orthorhombic ordered PtIn₀.₅Ga₁.₅ (#26) by DFT (r2SCAN) => volume of the unit cell 203.9 Å³, number of atoms in the cell 12
tetragonal Al₅V₄ (#139) by r²SCAN+rVV10 => volume of the unit cell 254.8 Å³, number of formula units Z 2